First-principles data

Crystal & Symmetry & Method & Remark & Result \\
\hline
corundum-type V$_{2}$O$_{3}$ & R$\bar{3}$c, rhombohedral & GGA-PBEsol & other calculations of this phase find no net moment & magnetic moment 2.20 μB per formula unit \\
(AsH3)(As4S4) & P1 & r2SCAN+rVV10 & - & net magnetic moment 0.00 μB/formula unit \\
Ni8Fe4Ce & I4/mmm & r²SCAN & - & total spin moment 15.05 μB/formula unit \\
Cu$_{2}$Co$_{8}$Ni & C2/m, monoclinic & r²SCAN & another spin order may be lower & net magnetic moment 15.45 μB/formula unit \\